First-principles data

## ZrFe4Si2 in Pnnm
r2SCAN+DMFT at 600 K with a fixed double counting results
daylight transmittance of a metal's 10 nm film by DMFT: 24 %
paramagnet's gap in DMFT's optics: 0.0 eV
weight of the conductivity under 0.5 eV by DMFT, as a share of the bands': 92 %
absorption coefficient at 5000 nm by DMFT: 25.1 per μm
reflectance at 5000 nm by DMFT: 82 %
solar absorptance of a flat surface by DMFT: 41.1 %